At the HSE level, BaSr2GeO5 (space group I4/mcm, #140) shows a net magnetic moment μ of 0.00 μB/atom.